Ga2 Na2 Se1 Te3 (Fmm2)
functional: PET-MAD-S 1.6 (machine-learned potential)
conventional cell volume: 883.4 Å³
number of formula units Z: 4

Cl6 Co1 Li1 Mo1 (P321)
functional: r²SCAN+U+rVV10
conventional cell volume (Z = 2): 378.2 Å³

B8 Mg1 N3 Sc6 (P$\bar{3}$m1)
functional: r²SCAN
conventional cell volume: 187.4 Å³
number of atoms in the cell: 18
volume per atom: 10.41 Å³

Nb1 Ta3 (P4/mmm)
functional: r²SCAN+rVV10
conventional cell volume: 71.48 Å³
number of atoms in the cell: 4

CoAg7 (Fmmm)
functional: PBEsol
conventional cell volume: 511.6 Å³
number of atoms in the cell: 32
volume per atom: 15.99 Å³

cubic perovskite CsHgF$_{3}$
functional: r²SCAN+rVV10
conventional cell volume: 94.75 Å³
number of atoms in the cell: 5

NbMoO4 (Pbcn)
functional: r²SCAN
conventional cell volume: 270.5 Å³
number of formula units Z: 4

Bi1 Fe2 K1 O5 (P4/mmm)
functional: r²SCAN+U
conventional cell volume (Z = 1): 117.2 Å³

ZnGa3As4 (P-43m)
functional: r²SCAN
conventional cell volume (8 atoms): 180.6 Å³

LiClF (I4/mmm)
functional: PBEsol
conventional cell volume (12 atoms): 174.7 Å³

C2 Ge3 Pb3 (Pmm2)
functional: PET-OMat-S (machine-learned potential)
conventional cell volume: 175.7 Å³
number of formula units Z: 1

Hg1 Pb3 (Pm$\bar{3}$m)
functional: r²SCAN
conventional cell volume (4 atoms): 117.9 Å³